Calculated properties

Task: estimate the PET-OMat-S (machine-learned potential) result for PbHg4SeTe4 in Imm2 (remark: without LO-TO splitting).
Answer: highest Γ-point phonon frequency 129 cm^-1

Q: What does GFN1-xTB (tight binding) give for GaAl₃SbAs₃ in P3m1 (remark: without LO-TO splitting)?
A: The highest Γ-point phonon frequency is 386 cm^-1.

Q: What does r2SCAN+rVV10 give for K₂CaThSe₄ in P2/m (remark: without LO-TO splitting)?
A: The highest Γ-point phonon frequency is 213 cm^-1.

Q: What does r2SCAN give for Ga₆PAs₅ in P4̄m2 (remark: without LO-TO splitting)?
A: The highest Γ-point phonon frequency is 358 cm^-1.

Q: What does rVV10 give for C₆H₁₇SbN₂O₅ in P1̄ (remark: without LO-TO splitting)?
A: The highest Γ-point phonon frequency is 3137 cm^-1.

Task: estimate the HSE06 result for LaAuGa₆ in P4/mmm (remark: without LO-TO splitting).
Answer: highest Γ-point phonon frequency 255 cm^-1

Task: estimate the r2SCAN result for Mg₆In₂N in Fm3̄m (remark: without LO-TO splitting).
Answer: highest Γ-point phonon frequency 441 cm^-1

Task: estimate the r2SCAN+rVV10 result for α-SnS (remark: without LO-TO splitting).
Answer: highest Γ-point phonon frequency 292 cm^-1